trigonal Mn₂CoSi₃ [P3] | r2SCAN meta-GGA | maximum on-site magnetic moment: 2.41 μ_B | μ0M: 0.69 T | abs(P(EF)): 67 % | ferromagnetic stabilization energy relative to the lowest competing magnetic order: 10 meV per magnetic atom
trigonal Ta₆Mo₂FeBe₃ [P-3m1] | r2SCAN meta-GGA | maximum on-site magnetic moment: 2.16 μ_B | μ0M: 0.00 T | abs(P(EF)): 0.00 % | ferromagnetic stabilization energy relative to the lowest competing magnetic order: -31 meV per magnetic atom
Ti3Zn2N [P4132] | r2SCAN meta-GGA | maximum on-site magnetic moment: 0.46 μ_B | μ0M: 0.33 T | abs(P(EF)): 45 % | ferromagnetic stabilization energy relative to the lowest competing magnetic order: 9 meV per magnetic atom
tetragonal Sr₂CrF₆ [P4/mbm] | r2SCAN+U | maximum on-site magnetic moment: 2.86 μ_B | μ0M: 0.00 T | ferromagnetic stabilization energy relative to the lowest competing magnetic order: -40 meV per magnetic atom